formula; symmetry; functional; volume-normalised absorption cross-section of a small spherical particle in water over 400–700 nm [μm²/μm³]; volume-normalised absorption cross-section of a small spherical particle in water over 700–1350 nm [μm²/μm³]
tetragonal Ga5CuY; P4/mmm; r2SCAN; 11; 3.4
tetragonal SnAuCa2; P4/mmm; r2SCAN; 30; 3.4
hexagonal GaRuSc; P-62m; r2SCAN; 11; 4.2
monoclinic HI2; C2/m; r2SCAN+rVV10; 11; 1.8
La2Ga5Al3; Ibam; r2SCAN; 11; 3.4
cubic Bi3Rh; Im-3; r2SCAN+rVV10; 12; 2.5
orthorhombic AlPt2; Pmma; r2SCAN; 12; 2.6
orthorhombic Ga5Cu3La2; Ibam; r2SCAN; 17; 6.9
trigonal Zn6RhCa2; P-3m1; r2SCAN; 18; 3.7
tetragonal Zr3MgN4; I4/mmm; r2SCAN; 38; 5.3
rhombohedral PtK6As2; R-3m; r2SCAN+rVV10; 13; 3.3
tetragonal Fe2ScB2; I4/mmm; r2SCAN; 14; 4.7